Calculated properties

Task: estimate the r2SCAN result for L12 YbPd$_{3}$.
Answer: unit cell volume 67.68 Å³ and number of formula units Z 1

Task: estimate the PBEsol result for monoclinic Cs1 Rb1 S4 Sn2 Sr1 [Cm].
Answer: unit cell volume 546.1 Å³, number of formula units Z 2 and volume per atom 30.34 Å³